Computed values

When MnIrPtAl (No. 216) is calculated with DFT (PBEsol), the volume of the conventional unit cell (Z = 4) is 222.4 Å³.

We ran r²SCAN+U on Na<sub>5</sub>V<sub>2</sub>F<sub>9</sub> (No. 8) and found that its cell volume V (Z = 2) is 429.1 Å³.

We ran SevenNet-0 (machine-learned potential) on RuCoPt2Al6 (P3m1) and found that its unit cell volume (Z = 1) is 154.8 Å³.

When Be<sub>2</sub>Hg<sub>2</sub>ZnTe<sub>5</sub> (No. 119) is calculated with DFT (r2SCAN), the volume of the unit cell (Z = 2) is 572.9 Å³.

When zinc-blende GaP (F-43m) is calculated with r²SCAN+D4, the cell volume (8 atoms) is 159.9 Å³.

When Ba<sub>2</sub>SrPbS<sub>4</sub> (No. 10) is calculated with hybrid DFT (HSE06), the unit cell volume (Z = 1) is 238.8 Å³.

When MgHfZn<sub>2</sub> (No. 225) is calculated with DFT (r2SCAN), the cell volume (16 atoms) is 273.8 Å³.

We ran MACE-MPA-0 (machine-learned potential) on PtPdNiGa (Pmmm) and found that its unit-cell volume is 55.95 Å³ and its number of formula units Z is 1.

We ran DFT (r2SCAN) on Au<sub>2</sub>GeO<sub>3</sub> (No. 9) and found that its unit cell volume is 368.6 Å³ and its number of atoms in the cell is 24.

We ran revPBE on cubic rhenium trioxide (No. 221) and found that its volume of the conventional unit cell is 54.27 Å³ and its number of formula units Z is 1.

We ran vdW-DF-C09 on HfZrS<sub>3</sub>Te (No. 156) and found that its unit cell volume is 141.5 Å³ and its number of formula units Z is 1.

We ran r²SCAN+rVV10 on Ta<sub>3</sub>WS<sub>8</sub> (No. 40) and found that its cell volume V is 1868 Å³, its number of formula units Z is 8 and its volume per atom is 19.46 Å³.

When CdZrO<sub>2</sub>Se (No. 123) is calculated with DFT (PBEsol), the cell volume is 90.53 Å³ and the number of atoms in the cell is 5.

We ran DFT-LDA on ZrTiCoIn (No. 99) and found that its cell volume V is 65.91 Å³ and its number of atoms in the cell is 4.

When Sc<sub>2</sub>MnGeO<sub>6</sub> (No. 146) is calculated with DFT (PBEsol), the unit-cell volume (hexagonal axes, 30 atoms) is 329.0 Å³ and the volume per atom is 10.97 Å³.

When chromium disilicide (No. 70) is calculated with DFT (PBE), the cell volume V is 285.1 Å³ and the number of formula units Z is 8.

When Cs<sub>2</sub>Pb<sub>2</sub>Cl<sub>5</sub>Br (No. 38) is calculated with DFT (PBEsol), the unit cell volume is 707.8 Å³ and the number of formula units Z is 2.

We ran r²SCAN+rVV10 on CaY<sub>4</sub>Bi<sub>5</sub> (No. 71) and found that its volume of the conventional unit cell is 632.0 Å³ and its number of atoms in the cell is 20.

We ran DFT (r2SCAN) on NdNiIn2 (Cmcm) and found that its cell volume V is 347.7 Å³ and its number of formula units Z is 4.

When Ba<sub>2</sub>SnTiO<sub>6</sub> (No. 225) is calculated with DFT (PBEsol), the unit-cell volume (Z = 4) is 534.8 Å³ and the volume per atom is 13.37 Å³.

We ran MACE-MPA-0 (machine-learned potential) on CdMgTiSe<sub>4</sub> (No. 82) and found that its cell volume V (Z = 2) is 405.7 Å³ and its volume per atom is 28.98 Å³.

When SmO<sub>2</sub> (No. 12) is calculated with MACE-MPA-0 (machine-learned potential), the unit cell volume is 169.6 Å³ and the number of formula units Z is 4.

When Cs2HfCl6 (Fm-3m) is calculated with DFT (PBE), the unit cell volume (Z = 4) is 1243 Å³.

When RbCuZrTe3 (P21/m) is calculated with r²SCAN+rVV10, the conventional cell volume is 377.4 Å³, the number of formula units Z is 2 and the volume per atom is 31.45 Å³.